Simulation summary

- a-Si0.37B0.35H0.28 (density 2.081 g/cm³): r²SCAN+rVV10 (remark: a learned potential made the glass) ε∞ 13.7, total static dielectric constant 16.9
- a-Si0.76La0.18Al0.06OxNy (N/(N+O) = 0.59): r²SCAN+rVV10 (remark: a learned potential made the glass) ε∞ 3.75, total static dielectric constant 11.6
- a-Sn0.69In0.19Ga0.12O1.845: r²SCAN+rVV10 (remark: a learned potential made the glass) ε∞ 4.31, total static dielectric constant 15.6
- a-ZrO2-La2O3-HfO2-Nb2O5 (24.2 mol% HfO2, 18.5 mol% La2O3 and 8.9 mol% Nb2O5, balance ZrO2): r²SCAN+rVV10 (remark: a learned potential made the glass) ε∞ 4.53, total static dielectric constant 25.1
- a-In0.74Zn0.26O1.37: r²SCAN+rVV10 (remark: a learned potential made the glass) ε∞ 4.55, total static dielectric constant 16.1
- a-Ta2O5-SiO2 (44.9 mol% Ta2O5, balance SiO2): r²SCAN+rVV10 (remark: a learned potential made the glass) ε∞ 3.39, total static dielectric constant 11.6
- amorphous As40Ge30Se30: r²SCAN+rVV10 (remark: a learned potential made the glass) ε∞ 11.5, total static dielectric constant 15.9
- amorphous Sn35In26Ga24Si15 oxide: r²SCAN+rVV10 (remark: a learned potential made the glass) ε∞ 3.79, total static dielectric constant 13.2
- a-Si0.67Al0.33OxNy (N/(N+O) = 0.39): r²SCAN+rVV10 (remark: a learned potential made the glass) ε∞ 3.11, total static dielectric constant 7.20
- a-Al2O3-ZrO2-HfO2 (29.9 mol% Al2O3 and 20.8 mol% HfO2, balance ZrO2): r²SCAN+rVV10 (remark: a learned potential made the glass) ε∞ 3.96, total static dielectric constant 16.9
- a-HfO2-SiO2-Al2O3 (36 mol% SiO2 and 5.8 mol% Al2O3, balance HfO2): r²SCAN+rVV10 (remark: a learned potential made the glass) ε∞ 3.37, total static dielectric constant 11.5
- a-La2O3-MgO-HfO2 (34.6 mol% MgO and 15 mol% HfO2, balance La2O3): r²SCAN+rVV10 (remark: a learned potential made the glass) ε∞ 4.14, total static dielectric constant 25.1
- a-Si0.87Al0.13OxNy (N/(N+O) = 0.76): r²SCAN+rVV10 (remark: a learned potential made the glass) ε∞ 3.72, total static dielectric constant 7.99
- a-In0.77Si0.17Ge0.06O1.615: r²SCAN+rVV10 (remark: a learned potential made the glass) ε∞ 3.95, total static dielectric constant 14.0
- a-HfO2-MgO (47 mol% MgO, balance HfO2): r²SCAN+rVV10 (remark: a learned potential made the glass) ε∞ 3.80, total static dielectric constant 18.2
- amorphous Al53Si47 oxide: r²SCAN+rVV10 (remark: a learned potential made the glass) ε∞ 2.47, total static dielectric constant 6.07